DFT results

r2SCAN gives AuP2O6 (C2/c) (remark: elastically unstable) a C46 of 21.4 GPa.

r2SCAN gives Mg2Si (P-62m) a C11 of 122 GPa, a C12 of 36.6 GPa, a C13 of 29.8 GPa, a C33 of 116 GPa and a C44 of 30.4 GPa.

r2SCAN gives SmAgSi (P-62m) a C11 of 143 GPa, a C12 of 52.8 GPa, a C13 of 63.9 GPa, a C33 of 160 GPa and a C44 of 67.0 GPa.

r2SCAN and HSE06 gives Ca4EuO(BO3)3 (Cm) a C44 of 29.4 GPa, a C55 of 43.5 GPa, a C66 of 49.1 GPa, a C15 of 0.0 GPa, a C25 of -1.7 GPa and a C35 of 3.3 GPa.

r2SCAN+U gives LaTi(PO4)2 (C2) a C11 of 103 GPa, a C12 of 51.1 GPa, a C13 of 46.6 GPa, a C22 of 193 GPa, a C23 of 98.5 GPa and a C33 of 158 GPa.

r2SCAN gives La2RhPtP2 (P-6m2) a C11 of 209 GPa, a C12 of 131 GPa, a C13 of 69.9 GPa, a C33 of 169 GPa and a C44 of 40.5 GPa.

r2SCAN predicts that TiTa2Ir (Ama2) has a C44 of 148 GPa, a C55 of 86.5 GPa and a C66 of 87.2 GPa.

r2SCAN predicts that CsH3P2O6 (P-1) has a C44 of 5.3 GPa, a C55 of 10.0 GPa, a C66 of 13.3 GPa, a C14 of 1.7 GPa, a C15 of -6.0 GPa and a C16 of -1.0 GPa.

r2SCAN predicts that CaAuScSe3 (P21/m) has a C46 of 1.4 GPa.

r2SCAN+rVV10 gives WTeSe (C2/m) a C11 of 37.3 GPa, a C12 of 27.8 GPa, a C13 of 36.6 GPa, a C22 of 129 GPa, a C23 of 46.8 GPa and a C33 of 146 GPa.

r2SCAN predicts that Sc6AsS3 (P2_1/m) has a C11 of 156 GPa, a C12 of 54.6 GPa, a C13 of 56.8 GPa, a C22 of 169 GPa, a C23 of 52.2 GPa and a C33 of 139 GPa.

r2SCAN predicts that BiCuO2 (C2/m) has a C44 of 17.0 GPa, a C55 of 19.3 GPa, a C66 of 6.8 GPa, a C15 of 12.7 GPa, a C25 of 7.9 GPa and a C35 of -1.0 GPa.

r2SCAN+rVV10 gives CuPS4 (C2/c) a C46 of -3.1 GPa.

r2SCAN predicts that CaLaPtAu (Amm2) has a C44 of 20.5 GPa, a C55 of 30.1 GPa and a C66 of 29.2 GPa.

r2SCAN gives Sr2Nb2O7 (C2/m) a C11 of 108 GPa, a C12 of 65.0 GPa, a C13 of 71.7 GPa, a C22 of 99.4 GPa, a C23 of 70.3 GPa and a C33 of 103 GPa.

r2SCAN+rVV10 predicts that BiScS2 (P2/c) has a C44 of 28.6 GPa, a C55 of 18.9 GPa, a C66 of 5.3 GPa, a C15 of 35.6 GPa, a C25 of -1.6 GPa and a C35 of -10.0 GPa.